First-principles data

DFT (r2SCAN) predicts that tetragonal Ga2CuNi9 (P4/mmm, No. 123) has a ΔE_hull of 27 meV/atom, a cohesive energy per atom of 4.45 eV per atom, an electronic density of states at the Fermi level N(E_F) of 0.68 per eV per atom, a bare electronic specific heat coefficient γ of 19.2 mJ/(mol K²) and a ρ_calc of 9.23 g/cm3.
DFT (r2SCAN) gives orthorhombic Ga2AgBa3 (Cmmm, No. 65) a ΔE_hull of 94 meV/atom, a cohesive energy per atom of 2.76 eV per atom, an electronic density of states at the Fermi level N(E_F) of 0.49 per eV per atom, a bare electronic specific heat coefficient γ of 6.96 mJ/(mol K²) and a ρ_calc of 5.39 g/cm3.
DFT (r2SCAN) gives orthorhombic Pt2RhMo (Pmm2, No. 25) a ΔE_hull of 59 meV/atom, a cohesive energy per atom of 5.86 eV per atom, an electronic density of states at the Fermi level N(E_F) of 0.70 per eV per atom, a bare electronic specific heat coefficient γ of 6.60 mJ/(mol K²), a ρ_calc of 16.49 g/cm3 and a SOC-corrected formation energy of -0.247 eV per atom.
DFT (r2SCAN) gives orthorhombic In2Ag2Ba (Pnma, No. 62) a ΔE_hull of 30 meV/atom, a cohesive energy per atom of 2.88 eV per atom, an electronic density of states at the Fermi level N(E_F) of 0.62 per eV per atom, a bare electronic specific heat coefficient γ of 7.30 mJ/(mol K²) and a ρ_calc of 7.21 g/cm3.